Computed values

I4/mcm Mo5Si3(100) on Fm-3m SrS(100) | r2SCAN+rVV10 | shortest distance across 2.49 Å | interface dipole 1.93 eV
Rb2HoBiSe4 (P2/m) | r2SCAN+rVV10 | volume 31 Å³/atom
TiPtS3Te (P3m1) | r2SCAN+D3(BJ) | density of states within about 0.2 eV of the Fermi level 0.364 states/eV per atom
CoPt2 (Cmcm) | r²SCAN | net moment 1.0 μB/atom
LaNiC2 (lanthanum nickel carbide) (Amm2) | r²SCAN | quadrupole coupling size (Ni) 11.2 MHz | highest NQR line (Ni) 5.62 MHz | field gradient Vzz (C) -3.35 ×10²¹ V/m² | field gradient's asymmetry (C) 0.25
V6Rh5Pt (Immm) | r²SCAN | states at Fermi level with spin-orbit coupling 0.78 per eV per atom | cohesive energy with spin-orbit coupling 5.39 eV/atom
KNa5P2 (Immm) | r2SCAN+rVV10 shifted to the HSE06 gap | calculated onset above band gap 0.11 eV | onset of direct absorption at 10 per μm 1.70 eV | direct absorption at 589 nm 18 per μm | efficiency of an ideal solar cell 0.5 μm thick by direct absorption 13.6 %
Heusler Fe2MnGa | r2SCAN+rVV10 (remark: not the ground state) | volume 12 Å³/atom
Sn3WO6(100) surface (C2/c), terminated by 0.5 Sn (out of Sn2O) over half a layer of O, half a layer of O, O, Sn1.5O (out of Sn2O) and SnW | r2SCAN+rVV10 | tensile surface stress averaged over directions 0.3 N/m
Mg2SnGeN4 (Pmn2_1) | r²SCAN | mean longitudinal polar phonon 86 meV
CsTbSiS4 (P2_12_12_1) | r2SCAN+rVV10 and r2SCAN | elastic constant (C11) 55.8 GPa | elastic constant (C12) 16.3 GPa | elastic constant (C13) 11.4 GPa | elastic constant (C22) 73.9 GPa | elastic constant (C23) 11.7 GPa | elastic constant (C33) 50.9 GPa
Co2WAl (P4/mmm) | LDA | bulk modulus 264 GPa
NaGaUCl6 (P-31c) | r2SCAN+U | electrons per atom (filled shells, Ga 4s) 2.0 | band centre from the valence band top (filled shells, Ga 4s) -2.81 eV | electrons per atom (filled shells, Ga 4p) 0.7 | electrons per atom (filled shells, U 6d) 2.1 | electrons per atom (filled shells, U 5f) 2.7 | band centre from the valence band top (filled shells, U 5f) -0.98 eV
BaCuZnAl (R3m) | PBEsol | elastic Debye temperature 246.3 K
Co2Zn (I4/mmm) | r²SCAN | quadrupole coupling size (Zn) 3.98 MHz | highest NQR line (Zn) 1.19 MHz
Ac2CoMnO6 (Fm-3m) | r2SCAN+U | mean Bader basin volume (Co) 8.0 Å³ | mean Bader basin volume (Mn) 6.5 Å³ | mean Bader basin volume (Ac) 19.7 Å³ | mean Bader basin volume (O) 11.4 Å³
MgScZr2C (P4/mmm) | r²SCAN | resistivity from phonons at 300 K (in the basal plane) 38.71 μΩ cm | resistivity from phonons at 300 K (along c) 35.90 μΩ cm | electron-phonon coupling constant λ 0.292 | electrons' mean free path at 300 K 6.057 nm
C16H20NiO10 (P-1) | r2SCAN+rVV10 | shear modulus 10.8 GPa | Young's modulus 28.4 GPa | Poisson ratio 0.31 | density 1.81 g/cm³ | hydrostatic bulk modulus 18.5 GPa | universal anisotropy index 7.0
Sc8Se3S4 (C2/m) | r²SCAN | permittivity at 633 nm (ε1) -6.7 | permittivity at 633 nm (ε2) 8.7
ZnSe(110) (F-43m)/CuGaSe2(101) (I-42d) interface, coincidence cell 2 | r2SCAN+rVV10 with HSE06 band edges | valence offset (film less substrate) -0.574 eV | conduction offset (film less substrate) 0.404 eV; vs expt.: the interface of ZnSe with CuGaSe2 (chalcopyrite): valence band offset 0.6 eV (in size, XPS)
MgMnGaO4 (P4122) | r2SCAN+U | bulk over shear modulus 2.32 | longitudinal sound speed 7.46 km/s | transverse sound speed 3.91 km/s | mean sound speed 4.37 km/s | Debye temperature 592 K | minimum lattice thermal conductivity 1.8 W/(m K)
Ca3In2P4 (Pnnm) | r²SCAN | elastic constant (C44) 47.5 GPa | elastic constant (C55) 42.0 GPa | elastic constant (C66) 29.4 GPa
Li2In (Cmcm) | r²SCAN | mean interband ε2 from 800 to 2500 nm 12
Mg8B5N10I (Imma) | r²SCAN | rms displacement at 298 K (N, a) 0.082 Å | rms displacement at 298 K (N, b) 0.100 Å | rms displacement at 298 K (N, c) 0.096 Å | rms displacement at 298 K (I, a) 0.095 Å | rms displacement at 298 K (I, b) 0.162 Å | rms displacement at 298 K (I, c) 0.164 Å
YNi4Zn2(112) surface (I4/mmm) | RPBE | adsorption energy of N by RPBE -0.10 eV
CoInIrS4 (Imma) | r2SCAN+rVV10 | volume 19 Å³/atom
TaTiCo2 (Pmmm), P4/mmm-ordered | r²SCAN (remark: doubtful: the cells may be in different spin or electronic states, so their differences needn't come from the stated change) | reflectance at 589 nm 49.02 % | refractive index at 589 nm 4.011 | extinction coefficient at 589 nm 2.523 | refractive index at 193 nm 0.944 | extinction coefficient at 193 nm 2.674
Sr4OBr6 (P63mc), at 600 K | r2SCAN+rVV10 | lattice thermal conductivity within one 100 nm grain (a) 0.50 W/(m K) | lattice thermal conductivity within one 100 nm grain (b) 0.50 W/(m K) | lattice thermal conductivity within one 100 nm grain (c) 0.49 W/(m K)
Y7In3N2 (Cmmm) | r²SCAN | states at the Fermi level per eV per atom of its element (Y 4d) 0.57 | states at the Fermi level per eV per atom of its element (In 5s) 0.012 | states at the Fermi level per eV per atom of its element (In 5p) 0.16 | states at the Fermi level per eV per atom of its element (N 2p) 0.024
HfSiO4 deposited on 1L-WSe2 | r²SCAN (remark: a learned potential made the glass; this method failed its lab check) | insulator density 5.170 g/cm³ | insulator's optical permittivity 2.932
epsilon-tellurium tetraiodide, r2SCAN+rVV10 optimized structure | G₀W₀@HSE06 | calculated least direct gap 2.83 eV
KCu4Sb2 (R-3m) | r²SCAN | interband ε2 (3 eV) 11 | interband ε2 (5 eV) 6.3